DFT results

We ran PET-OMat-S (machine-learned potential) on 24R-ZnS in R3m and found that its volume of the unit cell (hexagonal axes, 48 atoms) is 970.1 Å³.
We ran PET-OMat-S (machine-learned potential) on Al3 Ga2 In1 N6 in Cm, No. 8 and found that its volume of the unit cell is 283.6 Å³ and its number of atoms in the cell is 24.
When RuPt2RhNi2 in C2 is calculated with GGA-PBEsol, the volume of the unit cell (Z = 2) is 156.9 Å³.
When C3 Si2 in C2/m, No. 12 is calculated with r²SCAN, the volume of the unit cell is 199.2 Å³, the number of formula units Z is 4 and the volume per atom is 9.958 Å³.
We ran vdW-DF-cx on Cs2 O3 Pb1 in Cmc2₁, No. 36 and found that its volume of the unit cell is 538.3 Å³ and its number of formula units Z is 4.
When In6NP3Sb2 in P3m1 is calculated with GGA-PBE, the volume of the unit cell (12 atoms) is 332.0 Å³ and the volume per atom is 27.67 Å³.
We ran r²SCAN on Y7Ni2Zn in P4/mbm and found that its volume of the unit cell (20 atoms) is 513.4 Å³.
We ran PET-OMat-S (machine-learned potential) on Heusler MnRu₂Si in Fm-3m, No. 225 and found that its volume of the unit cell (16 atoms) is 206.0 Å³ and its volume per atom is 12.87 Å³.
We ran GGA-PBEsol on In1 La1 Te2 in R3m, No. 160 and found that its volume of the unit cell (hexagonal axes, Z = 3) is 429.9 Å³ and its volume per atom is 35.83 Å³.
When As1 Li1 Sr1 in P6₃/mmc, No. 194 is calculated with PET-OMat-S (machine-learned potential), the volume of the unit cell (Z = 2) is 144.2 Å³.
We ran r²SCAN on Sc3GaO in Pm-3m and found that its volume of the unit cell is 81.55 Å³ and its number of atoms in the cell is 5.
When Co1 Mn1 in Pmma, No. 51 is calculated with HSEsol, the volume of the unit cell is 38.39 Å³ and the number of formula units Z is 2.